We ran PET-OMat-S+D3(BJ) (machine-learned potential) on ZnIn2S2Se2 (P1) and found that its unit-cell volume is 175.8 Å³ and its number of atoms in the cell is 7.